First-principles data

According to r²SCAN, EuOF (space group P4/nmm) has an energy above hull of 0.0 meV/atom, a cohesive energy of 5.59 eV/atom and a density of 7.28 g/cm³. Experiment gives EuOF (phase not stated) a density of 7.37 g/cm³. According to r²SCAN, the neutral point defect V$_\text{O}$ in Gd$_2$Si$_2$O$_7$ (space group P2$_1$/c) (lattice site 4e, (x, y, z) = (0.41, 0.72, 0.47), at the O-rich chemical potential) has a defect formation energy of 5.7 eV. At the r2SCAN+rVV10 level, amorphous Ge50In20Se30 (remark: a learned potential made the glass) shows a density of 5.409 g/cm³, a Young's modulus of 50.469 GPa, a mean coordination of 3.670, a mean bond length of 2.597 Å and a formation energy of -0.136 eV/atom. According to HSE06, Pt2CuB (space group P-3m1) (on the lattice of Pt2AgB) has a density of states within about 0.2 eV of the Fermi level of 0.231 states/eV per atom and a mean Fermi velocity of 7.347 10⁵ m/s. At the r²SCAN level, LiGeNbO$_5$ (space group Pnma) shows a highest polar longitudinal frequency of 980 cm-1. According to r2SCAN+rVV10, Sc$_5$Si$_3$(0001) [P6$_3$/mcm] on top of PoO$_2$(111) [Fm$\bar{3}$m] (remark: this method failed a lab check: work of separation) has a work of separation of 4.87 J/m². At the r²SCAN level, CaSiO3 (space group Pbca) (remark: with a line 89% as strong at 1048 cm⁻¹) shows a strongest infrared line between 770 and 1250 cm⁻¹ of 962 cm⁻¹. According to r2SCAN+rVV10, C$_2$H$_2$O$_4$·2H$_2$O (space group P2$_1$/c) has an energy above hull of 47 meV/atom, a cohesive energy of 4.41 eV/atom and a density of 1.83 g/cm³.